Simulation summary

compound, space group, theory, result
Ag₂Cr₃Hf₄Si₃O₂₄, "P1, No. 1", DFT-r2SCAN, shear modulus G 37 GPa; E-modulus 95 GPa
MgNiPdO₄, "Imma, No. 74", r2SCAN+U, largest local spin moment inside an integration sphere 1.69 μB; energy by which the best altermagnetic configuration is favored over the best non-altermagnetic one -9.8 meV per magnetic atom